First-principles data

When RuO2 [P42/mnm] is calculated with r2SCAN, the unit cell volume (Z = 2) is 62.35 Å³.
When MoNb2Si2 [P4/mbm] is calculated with PET-MAD-S 1.6 (machine-learned potential), the unit cell volume is 153.4 Å³ and the number of formula units Z is 2.
We ran PBE+U on Ca4Co3F14 [P-62m] and found that its unit cell volume (Z = 1) is 260.2 Å³.
When SnC6Si [P3m1] is calculated with PBEsol, the cell volume V is 73.73 Å³, the number of formula units Z is 1 and the volume per atom is 9.216 Å³.
We ran HSE06 on Hf3Zr3CoSb2 [P-62m] and found that its unit cell volume (Z = 1) is 186.2 Å³.
When zirconium (Zr) [Cmcm] is calculated with PBE, the cell volume (4 atoms) is 93.61 Å³.
When Ba3Ag2Cd2As4 [P-3m1] is calculated with HSE06, the volume of the unit cell is 306.5 Å³, the number of formula units Z is 1 and the volume per atom is 27.87 Å³.
We ran HSE06+D3 on Sb2OSeS [C2/m] and found that its unit cell volume is 424.2 Å³ and its number of atoms in the cell is 20.
We ran HSE06 on In2SiO5 [P-1] and found that its cell volume V (32 atoms) is 393.3 Å³.
We ran r2SCAN+rVV10 on Cs2PtSe2 [Immm] and found that its unit-cell volume (10 atoms) is 315.1 Å³.
We ran PET-OMAD-S (machine-learned potential) on ScCrW4 [Cm] and found that its conventional cell volume (12 atoms) is 186.3 Å³.
We ran PBEsol on RuNi5Cu2 [P-6m2] and found that its unit cell volume is 89.22 Å³, its number of atoms in the cell is 8 and its volume per atom is 11.15 Å³.